Calculated properties

| compound | symmetry | functional | result |
|---|---|---|---|
| HfWO5 | Pmm2 | DFT-PBE | volume of the conventional unit cell (14 atoms) 192.5 Å³ |
| Hf$_{5}$N$_{4}$ | P$\bar{3}$m1 | DFT-r2SCAN | volume of the conventional unit cell 115.5 Å³; number of formula units Z 1 |